Simulation summary

PBEsol run on BiSbV2O8 (P2) finished: unit-cell volume (Z = 1) = 188.1 Å³, volume per atom = 15.67 Å³
r2SCAN+rVV10 run on ScInN2 (P4/mmm) finished: unit-cell volume = 47.85 Å³, number of atoms in the cell = 4, volume per atom = 11.96 Å³
PBE run on CuPt-ordered InGaSb2 (R3m) finished: unit-cell volume (hexagonal axes, 12 atoms) = 399.9 Å³
r2SCAN run on Nb3Sb2Te5 (I-43m) finished: unit-cell volume (40 atoms) = 968.4 Å³, volume per atom = 24.21 Å³
SevenNet-0 (machine-learned potential) run on Sr2BiTaO6 (P4/mmm) finished: unit-cell volume (Z = 1) = 155.6 Å³
PBEsol run on SiSn (R3m) finished: unit-cell volume (hexagonal axes) = 644.0 Å³, number of formula units Z = 12, volume per atom = 26.83 Å³
r2SCAN+rVV10 run on Ba2PdH4 (Pnma) finished: unit-cell volume = 486.6 Å³, number of formula units Z = 4
r2SCAN run on AgTl3As2Se2 (P-4m2) finished: unit-cell volume (Z = 1) = 240.4 Å³
r2SCAN run on monoclinic ZnWO4 finished: unit-cell volume (12 atoms) = 131.6 Å³
r2SCAN run on ScAgZn2 (F-43m) finished: unit-cell volume (16 atoms) = 265.1 Å³
optB86b-vdW run on SnBrF (Cmcm) finished: unit-cell volume = 302.4 Å³, number of atoms in the cell = 12
r2SCAN+rVV10 run on ThIrCl (P-3m1) finished: unit-cell volume = 156.0 Å³, number of atoms in the cell = 6
PBEsol run on Zr3TaPt4Pd8 (I4/mmm) finished: unit-cell volume = 498.9 Å³, number of atoms in the cell = 32
LDA run on SnSiO4 (P-42_1m) finished: unit-cell volume = 115.7 Å³, number of formula units Z = 2
HISS run on NbSi (P213) finished: unit-cell volume = 125.6 Å³, number of formula units Z = 4
HSE06 run on CaNbF6 (R-3m) finished: unit-cell volume (hexagonal axes, Z = 3) = 455.3 Å³
r2SCAN+rVV10 run on Tl2LaAcS4 (P2/m) finished: unit-cell volume (Z = 1) = 238.6 Å³, volume per atom = 29.83 Å³
HSE06 run on AlSn3Cu2 (Fmm2) finished: unit-cell volume (Z = 4) = 467.2 Å³
optPBE-vdW run on SrMg5Pd2 (Immm) finished: unit-cell volume (Z = 2) = 371.3 Å³
HSE06 run on Na2HgSnSSe3 (Cm) finished: unit-cell volume = 478.7 Å³, number of formula units Z = 2
PBE run on CoNi2Sn6 (I4/mmm) finished: unit-cell volume = 368.8 Å³, number of atoms in the cell = 18
r2SCAN run on Pd2SnSb (P-6m2) finished: unit-cell volume = 81.20 Å³, number of formula units Z = 1
r2SCAN run on ScTa3O6 (P-62m) finished: unit-cell volume = 119.4 Å³, number of formula units Z = 1
r2SCAN run on Cr2C (Pnnm) finished: unit-cell volume = 63.54 Å³, number of atoms in the cell = 6
PBEsol run on VFe3N (P4/mmm) (remark: doubtful) finished: unit-cell volume = 51.48 Å³, number of atoms in the cell = 5
r2SCAN run on B2CO5 (Cmc2_1) finished: unit-cell volume (32 atoms) = 234.6 Å³, volume per atom = 7.330 Å³
HSE06 run on Sr2TaNO3 (Cmcm) finished: unit-cell volume (Z = 4) = 412.7 Å³
r2SCAN+rVV10 run on C (R-3m) finished: unit-cell volume (hexagonal axes) = 106.9 Å³, number of atoms in the cell = 12
PBE+U run on MnVFeO4 (C2/c) finished: unit-cell volume = 321.2 Å³, number of formula units Z = 4
PBEsol run on Nb3V2Ru3 (Amm2) finished: unit-cell volume = 236.6 Å³, number of atoms in the cell = 16, volume per atom = 14.79 Å³
r2SCAN run on Mg2ZnSi3N6 (Cm) finished: unit-cell volume (24 atoms) = 255.9 Å³
LDA run on MgZn4SSe4 (R3m) finished: unit-cell volume (hexagonal axes) = 651.3 Å³, number of formula units Z = 3, volume per atom = 21.71 Å³